Simulation summary

| compound | theory | log10 of the gate leakage [A/cm²] |
|---|---|---|
| TiC electrode on HfO2/SiO2 (2.1 nm/0.5 nm) with 1 cap-plane Al, 3 oxygen-plane and 4 contact-plane vacancies, and the second plane containing both 3 N and 1 O | Tsu-Esaki tunnelling with the PBEsol/HSE06 barrier and PBEsol band mass | -6.86 |